Compound, Space group, Theory, Result
stannite Cu₂ZnGeSe₄, I-42m, DFT-LDA, volume of the conventional unit cell 333.3 Å³; number of atoms in the cell 16; volume per atom 20.83 Å³
Sr₃ZnO₄, R-3c, r²SCAN, unit cell volume (hexagonal axes) 750.2 Å³; number of formula units Z 6